DFT results

At the r2SCAN level, Tl4WO5 [I4] shows a cell volume V (Z = 2) of 364.8 Å³.
According to r2SCAN, La2PdAgGe2 [P-6m2] has a cell volume of 142.7 Å³, a number of atoms in the cell of 6 and a volume per atom of 23.78 Å³.
According to GFN1-xTB (tight binding), InGa3AlP5 [R3m] has a unit cell volume (hexagonal axes, 30 atoms) of 683.9 Å³.
At the PET-OMat-S (machine-learned potential) level, Ta3Nb2MoC6 [P3m1] shows a unit cell volume (12 atoms) of 134.0 Å³.
According to r2SCAN, InCuO [P21/m, No. 11] has a unit cell volume of 205.4 Å³ and a number of formula units Z of 4.
According to PBEsol, TiZrN2 [P4/mmm, No. 123] has a unit cell volume of 42.76 Å³, a number of formula units Z of 1 and a volume per atom of 10.69 Å³.
At the PBEsol level, InAlSb2 [R3m, No. 160] shows a unit cell volume (hexagonal axes) of 382.5 Å³ and a number of formula units Z of 3.
According to PBEsol, ordered Ga0.25Al0.75Sb [Pmm2, No. 25] has a cell volume V of 222.8 Å³ and a number of atoms in the cell of 8.